First-principles data

polar orthorhombic HfO2 (Pca21), yttrium–strontium defect pair (Y_Hf–Sr_Hf) by PBE0 → transition level above valence band (0/-1) 1.28 eV, transition level above valence band (-1/-3) 1.82 eV
FeIr2 (P-3m1), spins up-up-down by PBEsol+SOC (remark: doubtful) → energy relative to the parallel start -12.52 meV per Fe atom